When beta-Yb2Si2O7 (calculated at 300 K) is calculated with r²SCAN, the Λ_median of heat-carrying phonons is 54 nm, the median v_g (heat carriers) is 3.0 km s⁻¹ and the median lifetime of the phonons responsible for heat conduction is 14 ps.
We ran r2SCAN+rVV10 on the (100) surface of HgZnO2 (I-4m2) and found that its surface energy σ is 0.39 J m⁻².
We ran r²SCAN on Sc4C2O (R-3m, #166) and found that its small-sphere absorption in water over the 400–700 nm range is 15 μm²/μm³ and its small-sphere absorption in water over the 700–1350 nm range is 12 μm²/μm³.
When Fe2CoIr6 (P-31m, #162) (+1.5% (0001) biaxial strain) is calculated with PBEsol, the min. optical phonon freq. at Γ (imag. as negative) is 88.98 cm^-1.
When electrons in the conduction band of monoclinic Pt3Si is calculated with r2SCAN+SOC (remark: The undoped crystal's own electrons and holes change the coefficient by 10 μV/K or more up to 10²¹ per cm³ at 300 K, up to 10²¹ at 600 K and up to 10²¹ at 900 K, and the second set's often at heavier doping and lower temperature too. Those values, of which some even have their sign reversed, hang on the overlap, and on giving electrons and holes the same relaxation time), the thermoelectric power at 900 K and a carrier density of 1e+18 cm⁻³ is 9 μV/K, the thermoelectric power at 900 K and a carrier density of 1e+19 cm⁻³ is 9 μV/K, the thermoelectric power at 900 K and a carrier density of 1e+20 cm⁻³ is 5 μV/K and the thermoelectric power at 900 K and a carrier density of 1e+21 cm⁻³ is -31 μV/K.
We ran r2SCAN+U+rVV10 on BaMnSn2F8 (P-1, #2) and found that its shear modulus μ is 12.7 GPa, its modulus of elasticity is 33.9 GPa, its Poisson coefficient is 0.34, its crystal density is 5.18 g cm⁻³, its bulk modulus under hydrostatic loading is 33.8 GPa and its universal anisotropy factor A_U is 6.6.
When Cu2NiSiSe4 (Fmm2) is calculated with HSE06, the theoretical lowest direct bandgap is 1.11 eV.
When LiHg2 (I4/mmm) is calculated with the bands' velocities (r2SCAN, with PBEsol's spin-orbit correction), the r2SCAN plasma energy including any spin-orbit correction is 6.09 eV.
When ZrSnSe3 (R-3, #148) is calculated with r2SCAN+rVV10, the minimum directional electron effective mass is 0.45 m0, the heaviest principal electron mass is 0.91 m0, the CB to CB+1 separation ΔE at the CBM k-point is 0.53 eV, the minimum energy separation to the next conduction band for states near the CBM is 0.17 eV, the absolute CBM offset between spin channels is 0.00 eV and the smallest principal effective mass of holes is 0.42 m0.
We ran PBEsol on the (110) surface of CaLaZn (I4mm) (12.7 Å film) and found that its surface energy σ is 0.78 J m⁻².
When Co2FeO4 (Imma, #74) (calculated at 300 K) is calculated with r2SCAN+U, the size of cubic forces relative to harmonic forces in per cent for classical thermal motion is 16, the 4ph percentage of the scattering rate of heat-carrying modes is 4 and the percent of lattice heat conduction due to interband phonon tunneling is 1.
When SrMgS2O8 (R-3, #148) (+3% (0001) biaxial strain) is calculated with HSE06+BSE, the binding energy of the lowest Q = 0 exciton is 1.152 eV and the n at 589 nm including e–h interaction is 1.689.